Calculated properties

Calculations on Rh$_{5}$Co [No. 123] (uniaxial [001] strain of -2%) with PBEsol+DMFT yield a coefficient of the T-linear term in the electronic heat capacity of 38.412 mJ/(mol K²). With PBEsol+DMFT, we obtain for MnB$_{4}$ [No. 71] (+2.4% equibiaxial strain in (100)) a coefficient of the T-linear term in the electronic heat capacity of 8.690 mJ/(mol K²). Calculations on Ta$_{2}$WCo$_{12}$ [No. 87] with PBEsol+DMFT yield a coefficient of the T-linear term in the electronic heat capacity of 114.51 mJ/(mol K²). With PBEsol+DMFT, we obtain for the (001) surface of WRu2 [I41/amd] (5.9 Å film) a coefficient of the T-linear term in the electronic heat capacity of 10.920 mJ/(mol K²).